According to PET-MAD-S 1.6 (machine-learned potential), CsF3 in R-3m has a unit cell volume (hexagonal axes, Z = 3) of 230.9 Å³.
According to r2SCAN meta-GGA, LuTaO4 in Cmmm has a unit cell volume (Z = 2) of 151.7 Å³ and a volume per atom of 12.64 Å³.
According to DFT (PBE), Sc6FeSb (scandium iron antimonide) in P2_1/m has a unit cell volume of 364.0 Å³, a number of atoms in the cell of 16 and a volume per atom of 22.75 Å³.
At the DFT-LDA level, SiGa in F-43m shows a unit cell volume (Z = 4) of 168.8 Å³.
According to r²SCAN+rVV10, the Mg-Pt-Al compound MgPtAl5 in P4/mmm has a unit cell volume (Z = 1) of 119.8 Å³ and a volume per atom of 17.12 Å³.
According to AM05, Cd2SiGeO6 in R3 has a unit cell volume (hexagonal axes) of 329.6 Å³ and a number of formula units Z of 3.
According to DFT (PBE), Sn2ZrTiO6 in P4mm has a unit cell volume of 142.1 Å³ and a number of atoms in the cell of 10.
According to DFT-LDA, Li3PO4 in P-43m has a unit cell volume of 115.6 Å³ and a number of formula units Z of 1.